| Compound | Symmetry | Functional | Ga 4s PDOS per atom integrated over occupied states | DOS-weighted average of E − E_VBM over occupied Ga 4s states [eV] | Ga 4p PDOS per atom integrated over occupied states | Se 4p PDOS per atom integrated over occupied states | DOS-weighted average of E − E_VBM over occupied Se 4p states [eV] |
|---|---|---|---|---|---|---|---|
| GaSe2 | No. 2 | r2SCAN+rVV10 | 1.0 | -7.63 | 1.7 | 4.3 | -3.19 |